C16H8F3I3N2 (Pc) by r2SCAN+rVV10 => n(I 5p) per atom summed over filled states 4.8, occupied I 5p band center relative to the valence band maximum -1.74 eV, n(F 2p) per atom summed over filled states 5.1, occupied F 2p band center relative to the valence band maximum -6.47 eV
SnZnTl₂F₆ (#148) by r2SCAN meta-GGA => n(Sn 5s) per atom summed over filled states 1.8, occupied Sn 5s band center relative to the valence band maximum -3.57 eV, n(Sn 5p) per atom summed over filled states 0.8, occupied Sn 5p band center relative to the valence band maximum -5.21 eV, n(F 2p) per atom summed over filled states 5.7, occupied F 2p band center relative to the valence band maximum -4.17 eV
Na2Te4O9 (P-1) by r2SCAN meta-GGA => n(Te 5s) per atom summed over filled states 1.4, occupied Te 5s band center relative to the valence band maximum -8.23 eV, n(Te 5p) per atom summed over filled states 1.9, occupied Te 5p band center relative to the valence band maximum -4.30 eV, n(O 2p) per atom summed over filled states 5.0, occupied O 2p band center relative to the valence band maximum -2.66 eV
Bi₂La₄O (#139) by r2SCAN+rVV10 => n(Bi 6p) per atom summed over filled states 3.6, band center ε_6p − E_F of occupied Bi states -2.59 eV, n(O 2p) per atom summed over filled states 4.6, band center ε_2p − E_F of occupied O states -5.38 eV
C₈H₄N₈Tl₂ (#15) by r2SCAN+rVV10 => n(N 2p) per atom summed over filled states 3.3, occupied N 2p band center relative to the valence band maximum -4.24 eV, n(H 1s) per atom summed over filled states 0.7, occupied H 1s band center relative to the valence band maximum -5.80 eV
Ba3InGaGe2 (Imm2) by r2SCAN meta-GGA => n(Ba 5p) per atom summed over filled states 6.0, band center ε_5p − E_F of occupied Ba states -14.01 eV, n(In 5s) per atom summed over filled states 1.2, band center ε_5s − E_F of occupied In states -5.77 eV, n(In 5p) per atom summed over filled states 2.5, band center ε_5p − E_F of occupied In states -2.56 eV
Zn₃PtY₃Si₂ (#189) by r2SCAN meta-GGA => n(Y 4d) per atom summed over filled states 2.3, band center ε_4d − E_F of occupied Y states -2.48 eV, n(Pt 5d) per atom summed over filled states 9.1, band center ε_5d − E_F of occupied Pt states -3.33 eV, n(Zn 3d) per atom summed over filled states 10, band center ε_3d − E_F of occupied Zn states -7.25 eV
GaRhRuFe (#216) by r2SCAN meta-GGA => n(Ga 4s) per atom summed over filled states 1.1, band center ε_4s − E_F of occupied Ga states -7.28 eV, n(Ga 4p) per atom summed over filled states 2.3, band center ε_4p − E_F of occupied Ga states -3.75 eV
GaCu₂Ca₅ (#140) by r2SCAN meta-GGA => n(Cu 3d) per atom summed over filled states 9.9, band center ε_3d − E_F of occupied Cu states -3.02 eV, n(Ga 4s) per atom summed over filled states 1.7, band center ε_4s − E_F of occupied Ga states -5.77 eV, n(Ga 4p) per atom summed over filled states 3.7, band center ε_4p − E_F of occupied Ga states -1.13 eV
Pd₃BaGe (#74) by r2SCAN meta-GGA => n(Ba 5p) per atom summed over filled states 6.0, band center ε_5p − E_F of occupied Ba states -13.57 eV, n(Pd 4d) per atom summed over filled states 9.4, band center ε_4d − E_F of occupied Pd states -2.93 eV, n(Ge 4s) per atom summed over filled states 1.4, band center ε_4s − E_F of occupied Ge states -9.25 eV
InNi₃La₂Si₄ (#115) by r2SCAN meta-GGA => n(In 5s) per atom summed over filled states 0.9, band center ε_5s − E_F of occupied In states -7.27 eV, n(In 5p) per atom summed over filled states 2.2, band center ε_5p − E_F of occupied In states -4.46 eV, n(Si 3p) per atom summed over filled states 2.9, band center ε_3p − E_F of occupied Si states -3.34 eV
C₁₅H₁₅N₅O₂ (#2) by r2SCAN+rVV10 => n(C 2p) per atom summed over filled states 2.8, occupied C 2p band center relative to the valence band maximum -4.96 eV, n(H 1s) per atom summed over filled states 0.7, occupied H 1s band center relative to the valence band maximum -5.76 eV, n(O 2p) per atom summed over filled states 4.4, occupied O 2p band center relative to the valence band maximum -3.91 eV